Computed values

| Formula | Space group | Theory | Result |
|---|---|---|---|
| Mg4Cu3 | P6/mmm | r²SCAN | elastic constant (C11) 150 GPa; elastic constant (C12) 60.0 GPa; elastic constant (C13) 24.9 GPa; elastic constant (C33) 126 GPa; elastic constant (C44) 32.1 GPa |
| NiPdAuIn | Pmmm | r²SCAN | elastic constant (C44) 60.4 GPa; elastic constant (C55) 86.5 GPa; elastic constant (C66) 82.3 GPa |
| LiMn(SO4)(OH) | P21/c | r2SCAN+U | elastic constant (C44) 35.1 GPa; elastic constant (C55) 36.1 GPa; elastic constant (C66) 26.9 GPa; elastic constant (C15) 21.4 GPa; elastic constant (C25) 9.9 GPa; elastic constant (C35) 8.6 GPa |
| anatase HfO2 | - | r²SCAN | elastic constant (C11) 371 GPa; elastic constant (C12) 106 GPa; elastic constant (C13) 147 GPa; elastic constant (C33) 236 GPa; elastic constant (C44) 27.0 GPa; elastic constant (C66) 41.9 GPa |